{"compound": "NbAu3", "space_group": "Pmmn", "method": "DFT-r2SCAN", "cell volume [Å³]": 139.0, "number of atoms in the cell": 8}
{"compound": "butter of antimony", "space_group": "P6₃/m, hexagonal", "method": "DFT-r2SCAN", "cell volume (Z = 2) [Å³]": 236.2, "volume per atom [Å³]": 29.52}
{"compound": "SnIrTeSe₆", "space_group": "P312, trigonal", "method": "r2SCAN+rVV10", "volume of the conventional unit cell [Å³]": 220.1, "number of atoms in the cell": 9}
{"compound": "LiLa₂O₃H", "space_group": "Immm, orthorhombic", "method": "DFT-r2SCAN", "conventional cell volume [Å³]": 173.7, "number of formula units Z": 2}
{"compound": "Ti₄AgIn", "space_group": "P4/mmm, tetragonal", "method": "DFT-r2SCAN", "unit cell volume [Å³]": 107.2, "number of atoms in the cell": 6}
{"compound": "ordered Cd₀.₅Hg₀.₂₅Zn₀.₂₅Se", "space_group": "Cm, monoclinic", "method": "WC", "unit cell volume [Å³]": 439.7, "number of atoms in the cell": 16}
{"compound": "ordered Rb₀.₅Li₀.₅I", "space_group": "P4/mmm, tetragonal", "method": "PET-OMAD-S (machine-learned potential)", "unit-cell volume [Å³]": 159.2, "number of atoms in the cell": 4}
{"compound": "high-temperature tetragonal niobium oxide phosphate", "method": "SevenNet-0+D3(BJ) (machine-learned potential)", "unit cell volume (14 atoms) [Å³]": 172.9}
{"compound": "NiPd3InSn", "space_group": "P3m1", "method": "OFR2", "unit cell volume [Å³]": 95.09, "number of atoms in the cell": 6}
{"compound": "Cu2RuWO6", "space_group": "Pc", "method": "DFT-r2SCAN", "unit cell volume (Z = 2) [Å³]": 224.0, "volume per atom [Å³]": 11.20}
{"compound": "NaCuTe", "space_group": "P4/nmm, tetragonal", "method": "DFT-HSE06", "unit-cell volume (6 atoms) [Å³]": 137.8}
{"compound": "EuGa", "space_group": "C2/m, monoclinic", "method": "PET-OMat-S (machine-learned potential)", "cell volume V (Z = 8) [Å³]": 416.5}
{"compound": "ordered In₀.₂₅Al₀.₇₅P₀.₅Sb₀.₂₅As₀.₂₅", "space_group": "Amm2, orthorhombic", "method": "DFT (LDA)", "cell volume V [Å³]": 377.8, "number of atoms in the cell": 16}
{"compound": "CaIn3Bi2", "space_group": "C2/c", "method": "DFT-PBEsol", "unit cell volume (24 atoms) [Å³]": 675.9}
{"compound": "CdZn₂Se₃", "space_group": "P31m, trigonal", "method": "Stillinger-Weber (force field)", "volume of the conventional unit cell [Å³]": 291.5, "number of atoms in the cell": 12, "volume per atom [Å³]": 24.29}
{"compound": "alpha-CsReO4", "space_group": "I41/amd", "method": "DFT-r2SCAN", "volume of the unit cell [Å³]": 515.5, "number of formula units Z": 4}